[r2SCAN, harmonic, at constant volume] CuOs5V3Ge (R3m), element: Ge: Cv (r2SCAN, harmonic, T = 298 K) = 232 J/(mol K)
[PBEsol+DMFT] TcPb2O4 (I4/mmm): Sommerfeld constant = 15.456 mJ/(mol K²)
[r²SCAN] Mn2FeC (P21/c): E above hull = 121 meV per atom, cohesive energy = 4.62 eV atom⁻¹, density of states at the Fermi energy = 0.49 per eV per atom, band-structure Sommerfeld coefficient γ_band = 4.64 mJ/(mol K²), crystallographic density Dx = 7.16 g/cc
[r²SCAN] IrPtNiO6 (P-31c): E above hull = 121 meV per atom, cohesive energy = 4.56 eV atom⁻¹, density of states at the Fermi energy = 0.19 per eV per atom, band-structure Sommerfeld coefficient γ_band = 4.14 mJ/(mol K²), crystallographic density Dx = 9.43 g/cc, formation energy with SOC = -0.752 eV atom⁻¹